Computed values

wolframite-type InVO4 (P2/c, monoclinic) by HLE17 -> direction-averaged hole mass mh (harmonic mean) 1.409 m_e
fergusonite LuTaO4 (C2/c, monoclinic) by r2SCAN meta-GGA -> direction-averaged hole mass mh (harmonic mean) 1.822 m_e
orthorhombic Ca3Zn2In (Cmmm, orthorhombic) by r2SCAN meta-GGA -> ε2 at 3 eV excluding the intraband (Drude) term 6.5, ε2 at 5 eV excluding the intraband (Drude) term 4.3
monoclinic Ga2Te3 (Cc, monoclinic), hydrogen at an interstitial site (H_i) by r2SCAN+rVV10 with HSE06 band edges -> trap level Et − Ev (+1/−1) 0.69 eV, trap depth Ec − Et (+1/−1) 0.66 eV
cubic PdCuAl2 (Fm-3m, cubic) by r2SCAN meta-GGA -> CIELAB lightness 80, color coordinate a* -2, CIELAB b* 0.00, CIELAB chroma 2
cubic HfMn4In (F-43m, cubic), tantalum substitutional on hafnium (Ta_Hf), 1-in-4 replacement by r2SCAN+rVV10 -> mean density of states in a window of roughly ±0.4 eV centred on EF 0.620 states/eV per atom, spin polarization around the Fermi energy -7.77 %, total spin magnetic moment of the cell 52.48 μ_B, maximum local spin moment 3.650 μ_B
VPtAl2 (P4/mmm) by r2SCAN meta-GGA (remark: metallic, and in good metals electrons carry most of the heat) -> electronic thermal conductivity from the Wiedemann–Franz law at room temperature 50 W/(m·K), K/G 2.00, longitudinal speed of sound 5.57 km s⁻¹, transverse acoustic velocity 3.05 km s⁻¹, vm 3.40 km s⁻¹, Debye temperature (ΘD) 415 K, minimum lattice thermal conductivity κ_min 1.1 W/(m·K)
Sr2Ni(SeO3)2Cl2 (P21/c) by r2SCAN+U -> G 28.6 GPa, Young's modulus E 73.9 GPa, Poisson's ratio 0.29, theoretical density 4.40 g/cm³, modulus of hydrostatic compression 58.5 GPa, universal elastic anisotropy index 0.74